At the BLYP level, barium orthovanadate in No. 166 (remark: the highest polar mode's) shows a transverse optical phonon frequency at the Γ point of 827 1/cm. According to PET-MAD, harmonic, on a structure that the potential relaxed and DFT didn't, zinc-blende GaAs in F-43m has a transverse optical phonon frequency at the Γ point of 259 1/cm. As measured, it has a zone-centre TO phonon of 269 cm⁻¹ (300 K, Raman). At the HSE06 level, rhombohedral chromium tribromide (remark: the highest polar mode's) shows a transverse optical phonon frequency at the Γ point of 312 1/cm. At the BEEF-vdW level, rock salt manganese(II) oxide in No. 225 shows a transverse optical phonon frequency at the Γ point of 178 1/cm. As measured, it has a zone-centre TO phonon of 262 cm⁻¹ (rocksalt, 298 K, IR reflectance).